DFT results

Formula  Symmetry  Method  Result
B4As3N  P-43m, #215  vdW-DF3-opt2  conventional cell volume 93.08 Å³; number of formula units Z 1
BaBiBO4  C2/m  HSE06  conventional cell volume (Z = 4) 444.4 Å³; volume per atom 15.87 Å³